{"compound": "orthorhombic LaSc2S3", "space_group": "Immm", "method": "PBEsol", "cell volume (12 atoms) [Å³]": 235.6}
{"compound": "monoclinic RbK2TlBr4", "space_group": "P2/m", "method": "SevenNet-l3i5 (machine-learned potential)", "unit cell volume (8 atoms) [Å³]": 313.4, "volume per atom [Å³]": 39.17}
{"compound": "BeO", "space_group": "P42/mnm", "method": "r2SCAN", "cell volume V [Å³]": 57.12, "number of atoms in the cell": 8, "volume per atom [Å³]": 7.140}
{"compound": "AgCuZrTe3", "space_group": "C2/m", "method": "r2SCAN+rVV10", "cell volume V (Z = 4) [Å³]": 637.2, "volume per atom [Å³]": 26.55}
{"compound": "tetragonal CsRbPdHgI6", "space_group": "P42/mmc", "method": "MACE-MPA-0 (machine-learned potential)", "conventional cell volume [Å³]": 912.9, "number of formula units Z": 2}
{"compound": "Rh8InGaAl6", "space_group": "I4/mmm", "method": "PET-MAD-S 1.6 (machine-learned potential)", "unit cell volume [Å³]": 438.5, "number of atoms in the cell": 32}
{"compound": "trigonal AgTlGeBr6", "space_group": "P312", "method": "BLYP", "unit-cell volume [Å³]": 335.9, "number of atoms in the cell": 9}
{"compound": "hexagonal Ba3As2Sb", "space_group": "P-62m", "method": "PBEsol", "volume of the conventional unit cell (12 atoms) [Å³]": 445.7, "volume per atom [Å³]": 37.14}
{"compound": "orthorhombic NiBSb2", "space_group": "Cmcm", "method": "r2SCAN+rVV10", "conventional cell volume [Å³]": 288.3, "number of atoms in the cell": 16}
{"compound": "cubic Yb", "space_group": "Fm-3m", "method": "r2SCAN", "unit cell volume [Å³]": 140.5, "number of atoms in the cell": 4, "volume per atom [Å³]": 35.13}
{"compound": "hexagonal Sc3PdCu2Al3", "space_group": "P-62m", "method": "r2SCAN", "unit-cell volume (Z = 1) [Å³]": 152.5}
{"compound": "orthorhombic K2Mn3Po4", "space_group": "Ibam", "method": "r2SCAN+rVV10", "conventional cell volume [Å³]": 1211, "number of formula units Z": 4}
{"compound": "BaFe3NiC", "space_group": "P6/mmm", "method": "PBE", "conventional cell volume (Z = 2) [Å³]": 167.2}
{"compound": "orthorhombic Al2In2PAs2Sb", "space_group": "Pmm2", "method": "PBE", "unit cell volume (8 atoms) [Å³]": 216.8, "volume per atom [Å³]": 27.10}
{"compound": "tetragonal MgPd4Zn2Sn", "space_group": "P4/mmm", "method": "r2SCAN", "cell volume (8 atoms) [Å³]": 122.7}
{"compound": "ThCr2Si2-type TbIr2Si2", "method": "PBEsol", "cell volume V [Å³]": 161.4, "number of formula units Z": 2}
{"compound": "tetragonal Ag2SbAlTe4", "space_group": "I-4", "method": "r2SCAN", "volume of the unit cell [Å³]": 543.9, "number of atoms in the cell": 16, "volume per atom [Å³]": 33.99}
{"compound": "ReNi2", "space_group": "Cmcm", "method": "PBEsol", "unit cell volume (Z = 4) [Å³]": 140.0}
{"compound": "tetragonal Ba2Sr2BiSbO", "space_group": "I4mm", "method": "r2SCAN+rVV10", "cell volume [Å³]": 465.1, "number of formula units Z": 2}
{"compound": "cubic MgHfCuAu", "space_group": "F-43m", "method": "r2SCAN", "volume of the conventional unit cell [Å³]": 273.3, "number of formula units Z": 4}
{"compound": "cubic Nb3Mo5", "space_group": "Im-3m", "method": "r2SCAN", "cell volume V [Å³]": 262.2, "number of atoms in the cell": 16, "volume per atom [Å³]": 16.39}
{"compound": "orthorhombic SrPb4Se2S3", "space_group": "Immm", "method": "MACE-MPA-0 (machine-learned potential)", "volume of the unit cell (20 atoms) [Å³]": 573.9}
{"compound": "orthorhombic SrAg2Zn10", "space_group": "Fmmm", "method": "r2SCAN", "volume of the conventional unit cell (52 atoms) [Å³]": 871.0}
{"compound": "monoclinic InGa3N4", "space_group": "Cm", "method": "r2SCAN", "unit cell volume [Å³]": 197.9, "number of formula units Z": 2}
{"compound": "calcite-type TmBO3", "method": "HSE06", "cell volume (hexagonal axes) [Å³]": 340.8, "number of formula units Z": 6}
{"compound": "tetragonal WSi2O7", "space_group": "P4bm", "method": "r2SCAN+rVV10", "volume of the unit cell (Z = 4) [Å³]": 592.8, "volume per atom [Å³]": 14.82}
{"compound": "hexagonal Na2ICl3", "space_group": "P63/mmc", "method": "r2SCAN", "volume of the conventional unit cell [Å³]": 336.6, "number of atoms in the cell": 12}
{"compound": "Al3BN2P2", "space_group": "P-4m2", "method": "r2SCAN", "unit cell volume [Å³]": 102.7, "number of formula units Z": 1}
{"compound": "brucite H2MgO2", "method": "MACE-MPA-0+D3(BJ) (machine-learned potential)", "unit cell volume [Å³]": 39.96, "number of atoms in the cell": 5, "volume per atom [Å³]": 7.993}
{"compound": "C4H10Cl2N10Zn", "space_group": "C2/c", "method": "rVV10", "cell volume [Å³]": 1166, "number of formula units Z": 4}
{"compound": "C54-TiSi2", "method": "revTPSS", "conventional cell volume [Å³]": 330.5, "number of formula units Z": 8, "volume per atom [Å³]": 13.77}
{"compound": "cubic V3P", "space_group": "Pm-3n", "method": "HSE06", "volume of the unit cell (8 atoms) [Å³]": 95.95}